La6PdPt3Ge4 (C2)
functional: PET-MAD-S 1.6 (machine-learned potential)
cell volume V: 708.8 Å³
number of formula units Z: 2
volume per atom: 25.32 Å³

hexagonal In3AsO4 (P63)
functional: HSE06
cell volume V: 335.0 Å³
number of atoms in the cell: 16
volume per atom: 20.94 Å³

triclinic H4MgCdO4 (P1)
functional: MACE-MPA-0 (machine-learned potential)
cell volume V: 93.07 Å³
number of formula units Z: 1
volume per atom: 9.307 Å³

cubic AgRa2ReS6 (Fm-3m)
functional: PBEsol
cell volume V (Z = 4): 922.6 Å³

rhombohedral Co2Pb5 (R-3m)
functional: MACE-MPA-0 (machine-learned potential)
cell volume V (hexagonal axes): 528.7 Å³
number of formula units Z: 3

tetragonal BaCdBi2 (I4/mmm)
functional: r²SCAN
cell volume V: 549.8 Å³
number of formula units Z: 4

tetragonal Mg2Co3O5 (I-4m2)
functional: vdW-DF-cx
cell volume V: 228.4 Å³
number of formula units Z: 2
volume per atom: 11.42 Å³

NaLiY2Se4 (Cm)
functional: PBEsol
cell volume V (16 atoms): 375.1 Å³

monoclinic TiO2 (Pc)
functional: r²SCAN
cell volume V: 226.1 Å³
number of atoms in the cell: 24

rhombohedral TiVC2 (R-3m)
functional: PET-OMat-S (machine-learned potential)
cell volume V (hexagonal axes, Z = 3): 114.7 Å³

monoclinic Ba2LaTaO6 (C2/m)
functional: r²SCAN
cell volume V (20 atoms): 323.8 Å³

CsRbTeF4Br2 (I-4m2)
functional: SevenNet-0 (machine-learned potential)
cell volume V (Z = 2): 539.8 Å³

orthorhombic Pb3SnSe4 (Cmmm)
functional: TM
cell volume V (Z = 2): 452.4 Å³

Ta2O5 (Cmmm)
functional: PET-OMat-S+D3(BJ) (machine-learned potential)
cell volume V (14 atoms): 196.0 Å³
volume per atom: 14.00 Å³

cubic Mg (Im-3m)
functional: r²SCAN+D3(BJ)
cell volume V: 43.97 Å³
number of atoms in the cell: 2
volume per atom: 21.98 Å³

MnGe2F6 (P21/c)
functional: r²SCAN+U
cell volume V: 298.1 Å³
number of formula units Z: 2
volume per atom: 16.56 Å³

tetragonal ZrOTe (P4/nmm)
functional: r²SCAN+rVV10
cell volume V (Z = 2): 119.5 Å³

tetragonal RhIn3 (P42/mnm)
functional: r²SCAN
cell volume V (16 atoms): 355.0 Å³
volume per atom: 22.19 Å³

orthorhombic HfTiO4 (P21212)
functional: r²SCAN
cell volume V (12 atoms): 134.3 Å³
volume per atom: 11.19 Å³

trigonal LiAg2 (P-3m1)
functional: optB88-vdW
cell volume V (Z = 1): 50.15 Å³

orthorhombic Li3MnSb2 (Ibam)
functional: r²SCAN
cell volume V: 507.1 Å³
number of atoms in the cell: 24
volume per atom: 21.13 Å³

Pa2C2Te (I4/mmm)
functional: PBE
cell volume V (Z = 2): 205.1 Å³

tetragonal Ta5Te4 (I4/m)
functional: PBEsol
cell volume V (Z = 2): 378.8 Å³
volume per atom: 21.04 Å³

Tl2PuCl6 (P-3m1)
functional: HISS
cell volume V: 282.5 Å³
number of atoms in the cell: 9

cubic TiGe (P213)
functional: r²SCAN
cell volume V: 130.3 Å³
number of atoms in the cell: 8

Ba-I
functional: r²SCAN+rVV10
cell volume V: 125.5 Å³
number of atoms in the cell: 2

tetragonal RuSiO5 (P4/nmm)
functional: r²SCAN+rVV10
cell volume V: 155.4 Å³
number of atoms in the cell: 14
volume per atom: 11.10 Å³

orthorhombic MoC (Cmcm)
functional: PET-OMAD-S (machine-learned potential)
cell volume V: 88.04 Å³
number of formula units Z: 4

ZnAu2Al (P4/mmm)
functional: SCAN+rVV10
cell volume V: 60.87 Å³
number of atoms in the cell: 4

orthorhombic AgAu (Pmma)
functional: optB88-vdW
cell volume V: 71.19 Å³
number of formula units Z: 2

tetragonal Y2As (P4/nmm)
functional: r²SCAN
cell volume V (6 atoms): 148.6 Å³
volume per atom: 24.76 Å³

tetragonal GeBiSbTe4 (I-4m2)
functional: PBE
cell volume V: 464.8 Å³
number of atoms in the cell: 14